{"formula": "silver iodate", "sg": "Pna2₁, no. 33", "xc": "PBEsol", "unit cell volume (Z = 4) [Å³]": 295.2}
{"formula": "Hf₂NbS₅Te", "sg": "P3m1, no. 156", "xc": "r2SCAN+rVV10", "unit cell volume (Z = 1) [Å³]": 202.8}
{"formula": "MgVO₂", "sg": "R3̄m, no. 166", "xc": "r2SCAN+U", "unit cell volume (hexagonal axes) [Å³]": 115.9, "number of atoms in the cell": 12}
{"formula": "Bi2InO3I3", "sg": "Pmmn", "xc": "r2SCAN+rVV10", "unit cell volume (Z = 2) [Å³]": 440.5}
{"formula": "Mg₃MoO₆", "sg": "R3̄, no. 148", "xc": "r2SCAN+U", "volume of the unit cell (hexagonal axes, Z = 6) [Å³]": 649.2}
{"formula": "Ag₂ScCrO₄", "sg": "R3̄m, no. 166", "xc": "r2SCAN+U", "volume of the conventional unit cell (hexagonal axes) [Å³]": 309.4, "number of formula units Z": 3}
{"formula": "BaMnO₂", "sg": "Cmcm, no. 63", "xc": "r2SCAN", "cell volume V [Å³]": 501.8, "number of atoms in the cell": 32}
{"formula": "cadmium selenide", "sg": "P4₂/mnm, no. 136", "xc": "r2SCAN+rVV10", "unit cell volume [Å³]": 238.6, "number of atoms in the cell": 8}
{"formula": "LaCo₂C₂", "sg": "I4/mmm, no. 139", "xc": "r2SCAN", "unit-cell volume [Å³]": 121.0, "number of atoms in the cell": 10}
{"formula": "RhIr", "sg": "C2/m, no. 12", "xc": "r2SCAN", "unit-cell volume (8 atoms) [Å³]": 111.6}
{"formula": "GeSi2O6", "sg": "C2", "xc": "MACE-MPA-0 (machine-learned potential)", "unit cell volume (Z = 2) [Å³]": 244.9}
{"formula": "Ni3P", "sg": "I-4", "xc": "PET-OMat (a learned potential that was trained on PBE), at its own relaxed structure and not DFT's", "unit-cell volume [Å³]": 348.5, "number of formula units Z": 8, "volume per atom [Å³]": 10.89}